Computed values

We ran r²SCAN on Zr10Sn7 (P-31m) and found that its calculated E$_{gap}$ with SO coupling is 0.00 eV.
When FeSe$_{6}$Ta$_{2}$ (C2/m) is calculated with r2SCAN+rVV10, the calculated E$_{gap}$ with SO coupling is 0.00 eV.
When Ti6VSb (Amm2) is calculated with r²SCAN, the calculated E$_{gap}$ with SO coupling is 0.00 eV.
When Na2Cm(CO3)(PO4) (P21/m) is calculated with r²SCAN, the calculated E$_{gap}$ with SO coupling is 3.58 eV.